Calculated properties

When Al on the Sc site in ScAlCO (space group #186) (optimal growth conditions for forming the defect) is calculated with r²SCAN with HSE06 band edges, the formation energy with Fermi level at valence band top (charge 0) is 0.64 eV.
When Li at an interstitial site in ScI$_3$ (space group #148) (optimal growth conditions for forming the defect) is calculated with r²SCAN+rVV10 with HSE06 band edges (remark: further charges may be stable), the formation energy with Fermi level at valence band top (charge +1) is -2.35 eV and the formation energy with Fermi level at valence band top (charge 0) is 0.10 eV.